Calculated properties

Crystal; Space group; Case; Method; Longest distance from Cu to its first shell of neighbours [Å]; Mean transverse strain [%]
AgCu2PS4; Pmn2_1; +1.6% uniaxial strain along [010]; r2SCAN; 2.318; -0.497